{"formula": "AgCO2N6", "sg": "P2/c", "xc": "r2SCAN", "E(VB) − E(VB−1) [eV]": 0.00}
{"formula": "Y2ZrPd5Al2", "sg": "P4/mbm", "xc": "r2SCAN", "shortest Pd–Al bond length [Å]": 2.51, "shortest Zr–Pd bond length [Å]": 2.83, "shortest Y–Al bond length [Å]": 2.88}